DFT results

r²SCAN, with independent particles run on Co5Si2B (I4/mcm) finished: film's extinction coefficient k at 248 nm = 1.78, film's refractive index n at 248 nm = 2.50